GGA-PBEsol run on tetragonal Sr4BaZn in P4/mmm finished: unit cell volume (Z = 1) = 266.1 Å³
GGA-PBEsol run on hexagonal TiPt3SiGe in P-6m2 finished: unit cell volume (Z = 1) = 88.69 Å³
r²SCAN run on orthorhombic SiTeS in Pbcm finished: unit cell volume = 381.7 Å³, number of atoms in the cell = 12
GGA-PBEsol run on LaPd2Ga in R-3m finished: unit cell volume (hexagonal axes) = 240.6 Å³, number of formula units Z = 3, volume per atom = 20.05 Å³
GGA-PBEsol run on monoclinic WAs2 in C2/m finished: unit cell volume = 200.7 Å³, number of formula units Z = 4, volume per atom = 16.72 Å³
r²SCAN run on monoclinic Fe2As3P in Pm finished: unit cell volume = 86.34 Å³, number of formula units Z = 1
r²SCAN run on Co2Mn3CrO8 in R-3m finished: unit cell volume (hexagonal axes, Z = 3) = 437.2 Å³, volume per atom = 10.41 Å³
MACE-MPA-0 (machine-learned potential) run on β-Li2SO4 in P21/c finished: unit cell volume (Z = 4) = 348.3 Å³, volume per atom = 12.44 Å³